Simulation summary

At the r2SCAN+rVV10 level, an Ir(001)/Sr-terminated SrHfO3(010) (orthorhombic perovskite type) stack (remark: this method failed a lab check: a work of adhesion's change between two substrates) shows an interface separation energy of 1.37 J m⁻², an adhesion work (no more than twice the surface energy of the metal) of 1.37 J m⁻² and a Young's contact angle of 128 degrees.